Co2RuIr9 [P4/mmm, tetragonal] / DFT-r2SCAN / ρλ figure of merit along the worst transport axis 13.1 ×10⁻¹⁶ Ω m²
Sr6Sb2N [P2_1/c, monoclinic] / r2SCAN+rVV10 / absolute value of eQV_zz/h at the nitrogen nucleus 0.074 MHz / N NQR frequency ν_NQR (highest line) 0.059 MHz
SrSc2SiO6 [Cmc21] / DFT-r2SCAN / formation energy from the elements -3.47 eV atom⁻¹
Cd2Sn2As2BiSb [C2, monoclinic], P = 2 GPa / DFT-PBEsol / volume per atom 30.1 Å³/atom
omeiite (OsAs2) / DFT-r2SCAN / shear elastic modulus 134 GPa / Young modulus 322 GPa / Poisson's ratio 0.20 / density 11 g/cm3 / bulk modulus 178 GPa / universal anisotropy index (5G_V/GR + KV/KR − 6) 0.45 [experiment: density = 11.191 g/cm³ (loellingite)]
Sr2Cu [I4/mcm] / PET-MAD-S 1.6 (machine-learned potential) (remark: without LO-TO splitting) / highest-frequency Γ mode without LO–TO splitting 125 cm-1
BiAlSeCl4 [I-4, tetragonal] / r2SCAN+rVV10 / formation energy relative to the convex hull 5 meV/atom / E_coh 3.44 eV atom⁻¹ / density 3.82 g/cm3 / formation energy per atom including spin-orbit coupling -1.367 eV atom⁻¹
Zn2GeSiN4 [I-4, tetragonal], Va_Si / r2SCAN with HSE06 band edges (remark: further charges may be stable) / 300 K emission peak width (FWHM) for capture of a VBM hole by the 0 charge state 0.51 eV
LaNi2Si2 [I4/mmm, tetragonal] / DFT-r2SCAN / r.m.s. amplitude of thermal vibration of La along the c-axis at T = 298 K 0.074 Å / root mean square atomic displacement (La, ⊥ c, 298 K) 0.068 Å / r.m.s. amplitude of thermal vibration of Ni along the c-axis at T = 298 K 0.077 Å / root mean square atomic displacement (Ni, ⊥ c, 298 K) 0.099 Å / r.m.s. amplitude of thermal vibration of Si along the c-axis at T = 298 K 0.087 Å / root mean square atomic displacement (Si, ⊥ c, 298 K) 0.080 Å
CaCu2Si [R3m, rhombohedral] / DFT-HSE06 / calculated band gap 0.00 eV
SrPd6Ga4 [P-6m2, hexagonal] / DFT-r2SCAN / incompressibility 129 GPa
FrZnCmS3 [Cmcm] / r2SCAN+rVV10 / calculated Eg^dir 2.95 eV / calculated band gap including spin-orbit coupling 2.74 eV
La4B2N5 [C2/m, monoclinic] / DFT-r2SCAN / EFG tensor eigenvalue Vzz for B 2.17 ×10²¹ V/m² / quadrupole asymmetry parameter for boron 0.08 / absolute value of eQV_zz/h at the boron nucleus 2.13 MHz / B NQR frequency ν_NQR (highest line) 1.07 MHz
D03 Fe3Al / DFT-HSE06 / volume per atom 12.9 Å³/atom
Sr2Rh2Zn3 [C2/m, monoclinic] / DFT-r2SCAN / unscreened Drude plasma frequency ħω_p 3.86 eV / lowest principal unscreened plasma frequency 2.90 eV / energy of the lowest-lying plasmon 10.70 eV / plasmonic figure of merit −ε′/ε″ at 633 nm 0.44 / opaque-surface solar absorptance α_sol 40 % / fraction of daylight transmitted by a 10-nm-thick film 37 %
K3Ta(O2)4 [I-42m, tetragonal], conduction electrons / r2SCAN with spin–orbit coupling / Seebeck coefficient (1e+18 cm⁻³ doping, 300 K) -628 μV K⁻¹ / Seebeck coefficient (1e+19 cm⁻³ doping, 300 K) -430 μV K⁻¹ / Seebeck coefficient (1e+20 cm⁻³ doping, 300 K) -238 μV K⁻¹ / Seebeck coefficient (1e+21 cm⁻³ doping, 300 K) -83 μV K⁻¹